r²SCAN and r²SCAN+rVV10 predicts that the potassium palladium selenide K2PdSe2 in Immm has a static dielectric constant of 9.0.
r²SCAN+D3(BJ) predicts that SrHOBr in P63mc (same cell size and shape as SrHOCl) has a static dielectric constant of 5.8.
DFT-r2SCAN predicts that the barium lead fluoride BaPb2F6 in Immm (10 GPa) has a static dielectric constant of 13.5.
DFT-r2SCAN predicts that Ba2Ag2TeSF2 in P4mm has a static dielectric constant of 15.0.